Computed values

* LaNiAs₂ [No. 129]: r²SCAN+rVV10 volume of the conventional unit cell (8 atoms) 161.6 Å³
* FeNiF₄ [No. 65]: PET-OMat-S (machine-learned potential) volume of the unit cell 145.9 Å³, number of atoms in the cell 12
* Nb₂V₂CN₃ [No. 44]: r2SCAN meta-GGA unit cell volume (16 atoms) 158.2 Å³
* ordered Mg₀.₅Zn₀.₅FePd₆ [No. 139]: DFT (PBEsol) volume of the conventional unit cell 455.4 Å³, number of atoms in the cell 32
* Cu3Au-type VIr₃: r2SCAN meta-GGA volume of the conventional unit cell (Z = 1) 55.28 Å³
* Li₂ZnSnSe₄ [No. 7]: rev-vdW-DF2 volume of the unit cell 398.7 Å³, number of formula units Z 2
* BiSeCl [No. 36]: rVV10 volume of the unit cell (Z = 4) 362.7 Å³
* RaWS₄ [No. 82]: r²SCAN+rVV10 unit cell volume (Z = 2) 320.3 Å³, volume per atom 26.69 Å³
* Ag2NiO2 [P-31m]: r2SCAN meta-GGA volume of the unit cell 187.2 Å³, number of formula units Z 3
* In₂AlGaTe₄ [No. 5]: AM05 conventional cell volume 583.0 Å³, number of formula units Z 2
* Ag₃NbO₄ [No. 15]: r2SCAN meta-GGA volume of the unit cell 493.4 Å³, number of formula units Z 4
* NiInPaS3 [Cmcm]: r2SCAN meta-GGA unit cell volume 545.8 Å³, number of formula units Z 4
* NbI₅Cl₆ [No. 2]: r²SCAN+rVV10 volume of the conventional unit cell (Z = 1) 418.9 Å³, volume per atom 34.91 Å³
* RbAlIn₂I₆ [No. 146]: MACE-MPA-0 (machine-learned potential) conventional cell volume (hexagonal axes, 30 atoms) 1405 Å³
* RuNiGe₄ [No. 166]: DFT (PBEsol) unit cell volume (hexagonal axes) 286.8 Å³, number of formula units Z 3
* Na₂GeTeO₆ [No. 163]: HSE06 hybrid DFT unit cell volume (Z = 2) 240.4 Å³
* K₅LiPb₃I₁₂ [No. 10]: HSEsol unit cell volume (21 atoms) 942.3 Å³
* Mg2Zn3S5 [Imm2]: DFT (PBEsol) volume of the unit cell 409.8 Å³, number of atoms in the cell 20
* LiHS [No. 40]: vdW-DF3-opt2 unit cell volume 184.0 Å³, number of atoms in the cell 12
* ZnAl₂GeN₄ [No. 6]: PET-MAD-S 1.6+D3(BJ) (machine-learned potential) cell volume (8 atoms) 86.36 Å³
* TiAuZnAl [No. 216]: r2SCAN meta-GGA cell volume 252.2 Å³, number of atoms in the cell 16
* Hg2ZnCd3Se6 [P1]: PET-OMat-S (machine-learned potential) unit-cell volume (Z = 1) 348.6 Å³
* RbAl(SO₄)₂ [No. 147]: r2SCAN meta-GGA unit-cell volume (Z = 1) 162.7 Å³
* ScClF2 [C2/m]: HSE06+D3 unit cell volume 826.1 Å³, number of formula units Z 12
* Ba₄Pd₃Si [No. 25]: r2SCAN meta-GGA unit cell volume (Z = 1) 253.5 Å³
* Na3BaCa2BiSb2 [Amm2]: r²SCAN+rVV10 unit cell volume 557.6 Å³, number of formula units Z 2, volume per atom 30.98 Å³
* LiAgF2 [R-3m]: PET-MAD-S 1.6 (machine-learned potential) volume of the conventional unit cell (hexagonal axes) 144.0 Å³, number of atoms in the cell 12, volume per atom 12.00 Å³
* BaScCo₂O₅ [No. 129]: PBE+U cell volume V 219.6 Å³, number of formula units Z 2, volume per atom 12.20 Å³
* HfMoZrNbO₈ [No. 3]: DFT-LDA unit cell volume 158.3 Å³, number of formula units Z 1
* NaCuO4 [Amm2]: DFT (PBEsol) unit cell volume 132.8 Å³, number of formula units Z 2
* MgSc2S4 [R-3m]: r²SCAN+D3(BJ) conventional cell volume (hexagonal axes, Z = 3) 493.8 Å³
* Al₂AsP [No. 160]: PET-OMat-S (machine-learned potential) unit cell volume (hexagonal axes) 266.0 Å³, number of formula units Z 3, volume per atom 22.16 Å³